Mg2Ni2H (P4/mmm) / r2SCAN meta-GGA / magnetic moment: 0.00 μB/formula unit